DFT results

When CaPdAgSi2 [I-4m2] is calculated with rMS-RPBEl, the unit cell volume (Z = 2) is 183.0 Å³.
When ScCuS2 [P3m1] is calculated with DFT (PBEsol), the unit cell volume is 70.24 Å³ and the number of formula units Z is 1.
When Sc3InN4 [Pm-3m] is calculated with r2SCAN meta-GGA, the unit cell volume is 94.41 Å³, the number of formula units Z is 1 and the volume per atom is 11.80 Å³.
We ran DFT (PBE) on HfSnGe2O8 [I-4m2] and found that its unit cell volume is 287.9 Å³ and its number of formula units Z is 2.
When A15 Nb3Os [Pm-3n] is calculated with r2SCAN meta-GGA, the unit cell volume (8 atoms) is 136.3 Å³.
We ran DFT (PBEsol) on GaAlNP [P3m1] and found that its unit cell volume (4 atoms) is 61.72 Å³.
We ran r2SCAN meta-GGA on Au3NbSe3Te [R3m] and found that its unit cell volume (hexagonal axes) is 684.5 Å³ and its number of formula units Z is 3.
We ran r²SCAN+rVV10 on Sr5Sb2O2 [Ima2] and found that its unit cell volume (36 atoms) is 1050 Å³.